- Mg5 S1 Se1 Te3 (space group R3m, No. 160), uniaxial strain ε = -0.8% along [0001]: evGW0@r2SCAN calculated min. direct gap 3.283 eV
- C16H18ClNO3 (space group P-1, No. 2): r2SCAN+rVV10 average volume per atom 9.4 Å^3/atom